Calculated properties

DFT-r2SCAN predicts that Zr$_3$PN [Cmcm, orthorhombic] has a shear modulus of 106 GPa, a Young's modulus of 266 GPa, a Poisson ratio of 0.25, a density of 6.59 g/cm³, a hydrostatic bulk modulus of 178 GPa and a universal anisotropy index of 0.30.